Simulation summary

We ran MS-PBEl on monoclinic Ga1 Sc4 Se1 Te2 (P2/m) and found that its DOS within ~0.4 eV of E_F is 0.391 states/eV per atom.
We ran r2SCAN on rhombohedral SmOF (at 300 K) and found that its median phonon MFP for thermal transport is 28 nm, its median velocity of the phonons responsible for heat conduction is 2.9 km/s and its median lifetime of the phonons responsible for heat conduction is 9.6 ps.
When orthorhombic B1 F4 H4 N1 (Pnma) is calculated with r²SCAN+rVV10, the ⟨V_Bader⟩(N) is 14.0 Å3, the ⟨V_Bader⟩(H) is 2.4 Å3, the ⟨V_Bader⟩(B) is 1.0 Å3 and the ⟨V_Bader⟩(F) is 14.9 Å3.
We ran LDA on C (Fd-3m) (+3.38% shear strain between [001] and [110]) and found that its strain energy is 11.65 meV per atom and its shear stress component is 20.05 GPa.
When Sm on Ba's site in Ba3HfF10 (Cmcm) (site 4c at 0 0.11 0.25) is calculated with r²SCAN with HSE06 band edges (remark: further charges may be stable; 4f levels left out), the (+1/0) donor level above the valence band is 7.93 eV, the (+1/0) donor level below the conduction band is 1.03 eV, the (0/−2) transition level above the valence band is 8.26 eV, the (0/−2) transition level below the conduction band is 0.70 eV, the (−2/−3) triple acceptor level above the valence band is 8.93 eV and the (−2/−3) triple acceptor level below the conduction band is 0.03 eV.
When tetragonal F2 Mn1 (P4₂/nmc) is calculated with r²SCAN+U, the largest on-site spin moment (sphere-integrated) is 4.31 μB. In the lab, F2 Mn1 (rutile, P42/mnm) shows an ordered moment of 5 μB (for Mn).
When ZrNbSe (P4/nmm) is calculated with r2SCAN, the heat of formation is -0.95 eV per atom.
We ran BEEF-vdW on Mn substituting for Cr in Cr2Hf2C3 (P-1) (1 in 10) (remark: doubtful: it includes the strain energy of another functional's geometry) and found that its ΔE_sub is 0.09 eV.
When hexagonal Al1 Ga2 Hf6 (P6̄2m) is calculated with r2SCAN, the product of resistivity and electron mean free path along the least favourable axis is 47.0 ×10⁻¹⁶ Ω m².
When orthorhombic Pt1 Rb2 S2 (Immm) is calculated with RPA@r²SCAN, the heat of formation is -1.13 eV per atom.
We ran r2SCAN on monoclinic C3 Cr2 Er2 (1 1 2̄) (C2/m) and found that its surface energy γ is 1.91 J/m^2.
When electrons in La3SbN2 (Pmmn) is calculated with HSE06 + SOC, the thermopower at 600 K for a doping level of 1e+18 cm⁻³ is -64 μV K⁻¹, the thermopower at 600 K for a doping level of 1e+19 cm⁻³ is -232 μV K⁻¹ and the thermopower at 600 K for a doping level of 1e+20 cm⁻³ is -104 μV K⁻¹.